Within r2SCAN meta-GGA, Pt6ZnIn [P4/mmm] is found to have an energy of formation of -0.39 eV/atom.
Ca2CuAg [P21/m] was studied in r2SCAN meta-GGA, where its energy of formation equals -0.19 eV/atom.
Rh3Cu2Sb [P-62m] was studied in r²SCAN+rVV10, where its volume equals 13.9 Å³/atom.
Within HSE06 hybrid DFT, interstitial H in MgCN2 [P63/mmc] is found to have a transition level above valence band (+1/-1) of 2.53 eV and a transition level below conduction band (+1/-1) of 2.44 eV.
Within HSEsol, LuLiO2 [P63/mmc] is found to have a computed band gap of 4.41 eV.
LaPt4Cu [P-6m2] was studied in r2SCAN meta-GGA, where its plasma frequency equals 3.27 eV, its rms Fermi velocity equals 2.84 ×10⁵ m/s, its resistivity times mean free path equals 15.7 ×10⁻¹⁶ Ω m², its lowest plasma frequency equals 2.95 eV, its highest plasma frequency equals 3.83 eV and its resistivity times mean free path along best axis equals 10.9 ×10⁻¹⁶ Ω m².
CuPdSe [C2/m] was studied in r2SCAN meta-GGA, where its mean Bader basin volume (Cu) equals 11.4 Å³, its mean Bader basin volume (Pd) equals 17.1 Å³ and its mean Bader basin volume (Se) equals 20.4 Å³.
Within r2SCAN meta-GGA, SnO2 [Pbcn] is found to have a mean Bader charge (Sn) of 2.62 e and a mean Bader charge (O) of -1.31 e.